{"formula": "W2S", "sg": "P4/nmm", "xc": "r²SCAN+D3(BJ)", "density of electronic states g(E) within roughly 0.2 eV on either side of the Fermi level [states/eV per atom]": 0.536}
{"formula": "orthorhombic Ag2Au6Ga", "sg": "Immm", "xc": "r2SCAN", "4d orbital population per Ag atom (occupied states)": 9.9, "silver 4d band centre (filled states only, Fermi level at zero) [eV]": -4.23, "5d orbital population per Au atom (occupied states)": 9.7, "gold 5d band centre (filled states only, Fermi level at zero) [eV]": -4.41, "4s orbital population per Ga atom (occupied states)": 1.4, "gallium 4s band centre (filled states only, Fermi level at zero) [eV]": -6.92}
{"formula": "LaRh5P3", "sg": "Cmcm", "xc": "r2SCAN", "3p orbital population per P atom (occupied states)": 3.4, "phosphorus 3p band centre (filled states only, Fermi level at zero) [eV]": -5.00}
{"formula": "tetragonal BaPtAgSb2", "sg": "P4/nmm", "xc": "r²SCAN+rVV10", "interband ε2 at 0.5 eV": 40, "interband ε2 at 0.75 eV": 30, "interband ε2 at 1 eV": 28, "interband ε2 at 1.25 eV": 16, "interband ε2 at 1.5 eV": 12, "interband ε2 at 2 eV": 7.4}